Calculated properties

Task: estimate the TASK result for Ca4Nb2O9 (P63/m).
Answer: calculated band gap 5.14 eV

Task: estimate the r2SCAN+U+rVV10 result for PdCo₂CsBr₈ (R3̄).
Answer: calculated least direct gap 0.43 eV

Q: What does r2SCAN give for LaInO3 (Pnma) (remark: a coarse k-mesh leaves it low)?
A: The electronic permittivity is 4.5.

Q: What does r2SCAN give for CrMg₂Lu₃S₈ (R3̄m)?
A: The volume is 22.3 Å³/atom.